DFT results

Hg<sub>2</sub>Cd<sub>5</sub>STe<sub>6</sub> [Cm] / HSE06 / cell volume 945.8 Å³ / number of atoms in the cell 28
AgSb<sub>2</sub>GaSe<sub>5</sub> [P3m1] / optB88-vdW / cell volume V (9 atoms) 226.5 Å³
Au<sub>3</sub>W [P6<sub>3</sub>/mmc] / PET-OMat-S (machine-learned potential) / unit cell volume (8 atoms) 139.4 Å³
TiZrN<sub>2</sub> [C2/m] / SevenNet-l3i5 (machine-learned potential) / unit cell volume 263.6 Å³ / number of atoms in the cell 24
Bi<sub>9</sub>Cu<sub>2</sub>Pr<sub>6</sub>Ca<sub>3</sub> [P-3] / PBE / unit cell volume (20 atoms) 654.2 Å³ / volume per atom 32.71 Å³
CuO [R3m] / SevenNet-0 (machine-learned potential) / unit cell volume (hexagonal axes, 18 atoms) 209.4 Å³
GaInAsSb [R3m] / mBEEF / unit-cell volume (hexagonal axes, 12 atoms) 346.5 Å³ / volume per atom 28.88 Å³
La2CuGaAl6 [P4mm] / LAK / conventional cell volume (Z = 1) 205.8 Å³